First-principles data

* tetragonal B₂AsN in #115: DFT (PBEsol) unit cell volume 37.81 Å³, number of formula units Z 1